Computed values

LaPd<sub>6</sub>Au<sub>6</sub> in Immm, No. 71 by r2SCAN meta-GGA → conventional cell volume (Z = 2) 464.1 Å³
ordered Ge<sub>0.5</sub>Si<sub>0.5</sub>O<sub>2</sub> in I-4, No. 82 by HSE06 hybrid DFT → unit-cell volume (12 atoms) 188.9 Å³